DFT results

Q: What does r²SCAN give for Cd5Al2 [C2/c, #15]?
A: The unit cell volume (28 atoms) is 582.7 Å³ and the volume per atom is 20.81 Å³.

Q: What does MS0 give for NaSrZrBiO6 [F-43m, #216]?
A: The unit cell volume (40 atoms) is 568.9 Å³.

Q: What does vdW-DF3-opt2 give for NaAgS [P63/mmc, #194]?
A: The cell volume V is 121.1 Å³, the number of formula units Z is 2 and the volume per atom is 20.19 Å³.

Q: What does r2SCAN+U give for MnPtF6 [R-3, #148]?
A: The conventional cell volume (hexagonal axes, 24 atoms) is 317.8 Å³.

Q: What does r²SCAN give for HfTi3Si4 [Pmc21]?
A: The unit cell volume is 245.6 Å³ and the number of formula units Z is 2.

Q: What does r²SCAN give for Ba3Nb2O7 [I4/mmm, #139]?
A: The volume of the conventional unit cell (Z = 2) is 362.9 Å³.

Task: estimate the PBEsol+D3(BJ) result for LiAsSe2 [R-3m].
Answer: unit-cell volume (hexagonal axes, Z = 3) 227.6 Å³

Task: estimate the r²SCAN result for Zr6AgGa [Pm-3, #200].
Answer: unit cell volume (Z = 1) 167.8 Å³ and volume per atom 20.97 Å³

Q: What does r2SCAN+rVV10 give for CrNb2Se2S4 [Pm, #6]?
A: The conventional cell volume is 360.2 Å³ and the number of atoms in the cell is 18.

Task: estimate the r²SCAN result for ZnIn2GeN4 [Pna21, #33].
Answer: unit-cell volume (32 atoms) 426.6 Å³

Q: What does r2SCAN+U give for V5SiO12 [P2/m, #10]?
A: The unit cell volume (Z = 1) is 170.1 Å³.

Q: What does PET-OMat-S (machine-learned potential) give for SiGe [R-3m]?
A: The cell volume (hexagonal axes) is 527.9 Å³, the number of formula units Z is 12 and the volume per atom is 22.00 Å³.

Task: estimate the r²SCAN result for SrPt3Cu2 [P6/mmm].
Answer: cell volume V 104.4 Å³ and number of formula units Z 1

Task: estimate the rVV10 result for selenium oxydifluoride [P1, #1].
Answer: unit cell volume 67.06 Å³ and number of formula units Z 1

Q: What does GGA-PBEsol give for LiF [Pm-3m]?
A: The volume of the unit cell is 15.96 Å³ and the number of atoms in the cell is 2.

Task: estimate the r2SCAN+U result for Co2Nb4O13 [P-1].
Answer: cell volume 248.1 Å³ and number of atoms in the cell 19

Task: estimate the SevenNet-0 (machine-learned potential) result for GeSnO4 [C2, #5].
Answer: cell volume V 464.6 Å³, number of atoms in the cell 24 and volume per atom 19.36 Å³

Task: estimate the GGA-PBE result for chromous chloride [Pnnm, #58].
Answer: unit-cell volume (Z = 2) 153.5 Å³

Task: estimate the r²SCAN result for Cd3Hg3Be2Zn4S12 [Cm, #8].
Answer: conventional cell volume 1033 Å³ and number of atoms in the cell 48

Task: estimate the r²SCAN result for BaCaSe2 [R-3m, #166].
Answer: conventional cell volume (hexagonal axes) 374.0 Å³ and number of atoms in the cell 12

Task: estimate the GGA-PBEsol result for HfPtSi2 [Pmn21, #31].
Answer: unit cell volume 121.7 Å³, number of formula units Z 2 and volume per atom 15.21 Å³

Task: estimate the PBE+D4 result for wurtzite GaP [P63mc].
Answer: cell volume (4 atoms) 80.08 Å³

Task: estimate the PET-OMat-S (machine-learned potential) result for Fe3Ni5Zn2 [P4/mmm, #123].
Answer: cell volume V (10 atoms) 115.6 Å³ and volume per atom 11.56 Å³

Task: estimate the r2SCAN+rVV10 result for Ti3Cu2 [I4/mmm, #139].
Answer: volume of the unit cell (Z = 2) 145.9 Å³ and volume per atom 14.59 Å³